{"compound": "Rh", "space_group": "Fm-3m", "system": "He migration by the interstitial mechanism, fcc", "method": "r²SCAN", "migration barrier for 3D diffusion [eV]": 0.12}
{"compound": "4H-carborundum", "system": "silicon-vacancy-assisted migration of silicon-site sulfur, -2 charge state", "method": "HSE06", "barrier to migration along the (0 0 1) plane [eV]": 4.64, "highest saddle-point energy for solute jumps [eV]": 4.21}
{"compound": "Ti6O", "space_group": "P-31c, #163", "system": "interstitial oxygen diffusion, path: the easiest", "method": "r2SCAN on a learned potential's paths", "diffusion energy barrier [eV]": 2.28}
{"compound": "beta-ZnP2", "space_group": "P21/c", "system": "Zn migration by the vacancy mechanism, charge: 2, path: the easiest", "method": "r2SCAN on a learned potential's paths", "diffusion energy barrier [eV]": 1.53}
{"compound": "diamond-cubic carbon", "system": "interstitial gold diffusion, -1 charge state", "method": "CCSD(T) embedded in RPA+", "remark": "The program warned of embedding_orbital_count_uncertain", "activation energy for 3D migration [eV]": 7.62}
{"compound": "α-elemental tin", "system": "interstitial tin diffusion, path: the easiest", "method": "r2SCAN on a learned potential's paths", "diffusion energy barrier [eV]": 0.43}
{"compound": "zinc telluride", "system": "interstitial indium diffusion, +3 charge state", "method": "RPA+ on HSE06's orbitals", "remark": "In r2SCAN a form with the displaced host atom further from the guest, or the host further rearranged, lies up to 0.9 eV below the lowest compact form; this method missed its lab check", "activation energy for 3D migration [eV]": 0.64}
{"compound": "rutile titania", "system": "titanium-vacancy-assisted migration of titanium-site hafnium, -4 charge state", "method": "r²SCAN", "migration barrier Em in the [0 0 1] direction [eV]": 2.37, "highest saddle-point energy for solute jumps [eV]": 2.37, "upper bound on the 3D migration barrier [eV]": 3.16}
{"compound": "fluorite-type cobalt disilicide", "system": "silicon-vacancy-assisted migration of silicon-site boron", "method": "r²SCAN", "migration barrier for 3D diffusion [eV]": 1.42, "highest saddle-point energy for solute jumps [eV]": 1.42}
{"compound": "gallium(III) nitride", "system": "gallium-vacancy-assisted migration of gallium-site magnesium, -4 charge state", "method": "HSE06", "remark": "The guest and the vacancy have formal charges of one sign, so they may repel, and be kept together only by the definition", "barrier to migration along the (0 0 1) plane [eV]": 2.29, "highest saddle-point energy for solute jumps [eV]": 1.90}
{"compound": "α-quartz germanium oxide", "system": "interstitial carbon diffusion, +4 charge state", "method": "r²SCAN", "remark": "r2SCAN's barrier changed by +0.40 eV from the smaller supercell to the larger, so it may not be converged in the cell's size; In r2SCAN a form with the displaced host atom further from the guest, or the host further rearranged, lies up to 0.3 eV below the lowest compact form", "migration barrier for 3D diffusion [eV]": 1.51}
{"compound": "YF3", "space_group": "Pnma", "system": "Ge migration by the interstitial mechanism, orthorhombic, charge 0", "method": "HSE06", "migration barrier Em in the [0 1 0] direction [eV]": 0.46}
{"compound": "aluminium arsenide", "system": "interstitial chromium diffusion, +1 charge state, unpaired electrons: 5", "method": "RPA+ on r2SCAN's orbitals", "activation energy for 3D migration [eV]": 0.75}
{"compound": "Ni2SbTe2", "space_group": "P63/mmc, #194", "system": "nickel vacancy migration, path: the easiest", "method": "r2SCAN+rVV10 on a learned potential's paths", "diffusion energy barrier [eV]": 1.72}
{"compound": "θ-aluminium oxide", "system": "oxygen-vacancy-assisted migration of oxygen-site carbon, neutral", "method": "HSE06", "remark": "r2SCAN's barrier changed by +0.39 eV from the smaller supercell to the larger, so it may not be converged in the cell's size", "migration barrier Em in the [0 1 0] direction [eV]": 3.32}
{"compound": "rock salt sodium bromide", "system": "bromine vacancy migration, +1 charge state", "method": "r²SCAN", "energy barrier of the shortest elementary jump (4.21 Å) [eV]": 0.78}